DFT results

PET-OMat-S (machine-learned potential) predicts that Au4Cu (I4/m) has a cell volume V (Z = 2) of 168.5 Å³. TPSS predicts that AuInTeSe (P4mm) has a cell volume V (Z = 2) of 198.1 Å³. DFT-HSE06 gives Cd3Ag (Cmmm) a cell volume V (Z = 2) of 163.2 Å³. DFT-PBEsol predicts that TaZr2C2N (P3m1) has a cell volume V of 71.13 Å³, a number of formula units Z of 1 and a volume per atom of 11.85 Å³. r2SCAN+U gives CoGa7Mo8O32 (Fmm2) a cell volume V (192 atoms) of 2022 Å³. DFT-PBEsol predicts that LiHF2 (R-3m) has a cell volume V (hexagonal axes, 12 atoms) of 100.9 Å³ and a volume per atom of 8.405 Å³. DFT-r2SCAN gives cotunnite-type CaH2 a cell volume V (12 atoms) of 141.5 Å³. r2SCAN+SOC gives Sr2PtH4 (I4/mmm) a cell volume V (14 atoms) of 205.8 Å³ and a volume per atom of 14.70 Å³. DFT-r2SCAN predicts that ordered Cd0.5Zn0.5Se (R3m) has a cell volume V (hexagonal axes, 12 atoms) of 308.7 Å³. PET-OMAD-S (machine-learned potential) gives SrMg2InSn (I4mm) a cell volume V (10 atoms) of 272.5 Å³. GFN1-xTB (tight binding) gives AgCu8 (R-3) a cell volume V (hexagonal axes) of 391.8 Å³, a number of formula units Z of 3 and a volume per atom of 14.51 Å³. DFT-PBEsol gives chalcopyrite CuAlS2 (I-42d) a cell volume V (Z = 4) of 289.3 Å³ and a volume per atom of 18.08 Å³.